Calculated properties

WSi<sub>2</sub>(101)/Al<sub>4</sub>CO<sub>4</sub>(010) | r²SCAN+rVV10 | shortest distance across 1.68 Å | interface dipole 0.51 eV
MgNiSn [P4/nmm] | r2SCAN | unscreened plasma energy of free electrons 5.70 eV | least unscreened plasma energy over polarisations 5.21 eV | lowest plasmon 13.95 eV | plasmonic quality −ε1/ε2 at 633 nm 0.44 | sunlight absorbed by an opaque piece 40 % | daylight through a 10 nm film 51 %